First-principles data

crystal & symmetry & method & result \\
\hline
Y3Zr2Sn3Si & P63/mcm & r2SCAN meta-GGA & unit cell volume (Z = 2) 436.3 Å³; volume per atom 24.24 Å³ \\
Pd$_{3}$Sr$_{2}$O$_{5}$ & #65 & r2SCAN meta-GGA & unit cell volume (20 atoms) 285.0 Å³; volume per atom 14.25 Å³ \\
Ba$_{5}$SbTe$_{2}$I$_{2}$ & #12 & r2SCAN+rVV10 & unit cell volume 863.4 Å³; number of atoms in the cell 20 \\
In$_{5}$MgO$_{8}$ & #216 & r2SCAN meta-GGA & unit cell volume 757.2 Å³; number of formula units Z 4 \\
GdLiSi$_{2}$N$_{4}$ & #82 & HSE06 hybrid DFT & unit cell volume (Z = 2) 177.9 Å³ \\
Zn$_{5}$As$_{2}$S$_{10}$ & #21 & r2SCAN meta-GGA & unit cell volume 735.1 Å³; number of atoms in the cell 34 \\
PtCaH2 & R-3m & GGA-PBEsol & unit cell volume (hexagonal axes, 12 atoms) 165.3 Å³ \\
Ag2PdF5 & C2/c & r2SCAN meta-GGA & unit cell volume (32 atoms) 457.9 Å³ \\
Mg2Ti5C3 & R-3m & r2SCAN meta-GGA & unit cell volume (hexagonal axes) 432.6 Å³; number of formula units Z 3; volume per atom 14.42 Å³ \\
B2 RuV & #221 & r2SCAN meta-GGA & unit cell volume (2 atoms) 26.92 Å³ \\
OsTa$_{3}$ & #223 & GGA-PBEsol & unit cell volume (Z = 2) 133.7 Å³; volume per atom 16.72 Å³ \\
MnCo2Fe9 & P4/mmm & PET-OMat-S (machine-learned potential) & unit cell volume 128.4 Å³; number of atoms in the cell 12; volume per atom 10.70 Å³ \\
BaTiSe$_{3}$ (barium titanium selenide) & #38 & WC & unit cell volume 252.5 Å³; number of atoms in the cell 10 \\
Y$_{3}$C$_{2}$ & #166 & r2SCAN meta-GGA & unit cell volume (hexagonal axes) 322.1 Å³; number of formula units Z 3 \\
zinc-blende ZnSe & #216 & r2SCAN+rVV10 & unit cell volume (Z = 4) 179.5 Å³ \\
Tl$_{2}$S$_{3}$ (thallic sulfide) & #9 & r2SCAN meta-GGA & unit cell volume 564.8 Å³; number of formula units Z 4 \\
TiSrSb$_{2}$ & #166 & r2SCAN meta-GGA & unit cell volume (hexagonal axes, Z = 3) 341.4 Å³ \\
Cd$_{2}$CaP$_{2}$ & #164 & GGA-PBEsol & unit cell volume (Z = 1) 108.5 Å³; volume per atom 21.70 Å³ \\
Ni$_{3}$PtSi$_{4}$ & #4 & MACE-MPA-0 (machine-learned potential) & unit cell volume 207.5 Å³; number of atoms in the cell 16 \\
cesium silver iron chloride double perovskite & - & r2SCAN+U+rVV10 & unit cell volume 1058 Å³; number of atoms in the cell 40 \\
SnHf$_{2}$SiO$_{8}$ & #47 & r2SCAN meta-GGA & unit cell volume (12 atoms) 135.1 Å³; volume per atom 11.26 Å³ \\
AlSiP & Cm & r2SCAN+D4 & unit cell volume (12 atoms) 244.1 Å³ \\
PdRhCo & #63 & r2SCAN meta-GGA & unit cell volume 161.4 Å³; number of atoms in the cell 12 \\
VLiNa$_{2}$S$_{4}$ & #31 & r2SCAN meta-GGA & unit cell volume 361.0 Å³; number of atoms in the cell 16 \\